First-principles data

Formula, Symmetry, Case, Functional, Remark, Result
Sr3O(CO4), I4/mcm, "Na on Sr's site, site 8h at 0.18 0.68 0", r2SCAN with HSE06 band edges, further charges may be stable, ε(+/−) − Ev 0.97 eV; Ec − ε(+/−) 5.61 eV
ZrSnS₃, Pnma, zirconium vacancy (V_Zr), r2SCAN+rVV10 with HSE06 band edges, further charges may be stable, ε(2+/0) − Ev 0.18 eV; Ec − ε(2+/0) 1.35 eV; ε(0/2−) − Ev 0.60 eV; Ec − ε(0/2−) 0.93 eV; ε(2−/4−) − Ev 0.90 eV; Ec − ε(2−/4−) 0.62 eV
tetragonal SrTiO₃, I4/mcm, complex formed by a substitutional scandium impurity at the titanium site and a substitutional magnesium impurity at the titanium site (Sc_Ti–Mg_Ti), r2SCAN, "sensitive to the host's soft mode; the perfect host can distort, which the reference lacks; Mg_Ti–Sc_Ti(-1) has rearranged away from the named sites; the host may rearrange around Mg_Ti–Sc_Ti(-1)", ε(−/3−) − Ev -0.02 eV
Ba3HfF10, Cmcm, "F vacancy, site 8f at 0 0.4 0.04", DD-RSH-CAM, -, ε(+/0) − Ev 10.32 eV; Ec − ε(+/0) 2.24 eV; ε(0/−) − Ev 11.22 eV; Ec − ε(0/−) 1.33 eV
BaSi₇N₁₀, Pc, "substitutional aluminum impurity at the silicon site (Al_Si), Wyck. 2a, frac. coords. 0.11 0.38 0.36", HSE06, further charges may be stable, ε(0/−) − Ev 0.93 eV; Ec − ε(0/−) 4.34 eV
Mg2PN3, Cmc21, "N vacancy, site 8b at 0.14 0.2 0.55", HSE06, further charges may be stable, ε(2+/+) − Ev 0.11 eV; Ec − ε(2+/+) 4.95 eV; ε(+/0) − Ev 3.27 eV; Ec − ε(+/0) 1.80 eV; ε(0/−) − Ev 3.96 eV; Ec − ε(0/−) 1.10 eV
ordered Ga₀.₂₅Al₀.₇₅N, Pm, substitutional holmium impurity at the gallium site (Ho_Ga), r2SCAN with HSE06 band edges, 4f levels left out, ε(+/0) − Ev 0.38 eV; Ec − ε(+/0) 4.55 eV
rutile GeO2, P42/mnm, Al on Ge's site next to N on O's site, PBE0, -, ε(−/2−) − Ev 3.43 eV
fluorite CaF₂, -, complex formed by a substitutional lanthanum impurity at the calcium site and a substitutional lanthanum impurity at the calcium site (La_Ca–La_Ca), PBE0, the host may rearrange around La_Ca–La_Ca(-1), ε(0/−) − Ev 8.96 eV
TbBi₂O₄Br, P4/mmm, substitutional magnesium impurity at the terbium site (Mg_Tb), r2SCAN with HSE06 band edges, further charges may be stable; 4f levels left out, ε(+/−) − Ev 0.44 eV; Ec − ε(+/−) 1.83 eV
Cs₂Ba₃Cu₂Sb₂S₁₀, C2/m, "barium vacancy (V_Ba), Wyck. 2a, frac. coords. 0 0 0", r2SCAN+rVV10 with HSE06 band edges, further charges may be stable, ε(2+/0) − Ev 0.06 eV; Ec − ε(2+/0) 2.35 eV; ε(0/2−) − Ev 0.49 eV; Ec − ε(0/2−) 1.93 eV
baddeleyite-type HfO₂, -, complex formed by the oxygen vacancy and a substitutional lanthanum impurity at the hafnium site (V_O–La_Hf), HSE06, at or just beyond a band edge in HSE06, ε(2−/3−) − Ev 5.73 eV; Ec − ε(2−/3−) -0.04 eV